First-principles data

Formula; Symmetry; Functional; Result
In2SiF6; P63mc; DFT-r2SCAN; "Vzz at the Si nucleus 0.139 ×10²¹ V/m²; EFG asymmetry (Si) 0.00"
Cs3KAg2H6 (cesium potassium silver hydride); P-3m1; r2SCAN+rVV10; "Vzz at the K nucleus 0.47 ×10²¹ V/m²; EFG asymmetry (K) 0.00; K quadrupolar coupling magnitude 0.691 MHz; highest NQR transition frequency for K 0.345 MHz; Vzz at the Ag nucleus 36.2 ×10²¹ V/m²; EFG asymmetry (Ag) 0.00"
Au5Zn5Al; P-1; DFT-r2SCAN; "Vzz at the Al nucleus -2.23 ×10²¹ V/m²; EFG asymmetry (Al) 0.60; Al quadrupolar coupling magnitude 7.90 MHz; highest NQR transition frequency for Al 2.23 MHz"
La-Y-Ga-Sn compound LaYGaSn; Amm2; DFT-r2SCAN; "Vzz at the La nucleus -3.62 ×10²¹ V/m²; EFG asymmetry (La) 0.73; La quadrupolar coupling magnitude 18.0 MHz; highest NQR transition frequency for La 3.65 MHz; Vzz at the Y nucleus 0.73 ×10²¹ V/m²; EFG asymmetry (Y) 0.96"